{"compound": "tetragonal In₄PSb₃", "space_group": "I-42m, tetragonal", "method": "SOGGA", "frequency of the lowest Γ-point optical mode (negative values denote imaginary frequencies) [cm-1]": 39.65}
{"compound": "SrGaScS4", "space_group": "P4/nbm", "system": "on the lattice of SrGaAlS4", "method": "DFT-r2SCAN", "frequency of the lowest Γ-point optical mode (negative values denote imaginary frequencies) [cm-1]": 52.03, "mean electronic dielectric constant ε∞": 5.087, "directionally averaged long-wavelength refractive index": 2.255, "birefringence (ne − no)": 0.170}
{"compound": "tetragonal LaZrBi", "space_group": "P4/nmm, tetragonal", "method": "HSEsol", "frequency of the lowest Γ-point optical mode (negative values denote imaginary frequencies) [cm-1]": 65.59}
{"compound": "tetragonal BeZn₃Te₄", "space_group": "I-42m, tetragonal", "system": "(001) in-plane biaxial strain of +1%", "method": "DFT-PBEsol", "frequency of the lowest Γ-point optical mode (negative values denote imaginary frequencies) [cm-1]": 60.12, "mean electronic dielectric constant ε∞": 8.647, "directionally averaged long-wavelength refractive index": 2.941, "birefringence (ne − no)": -0.036}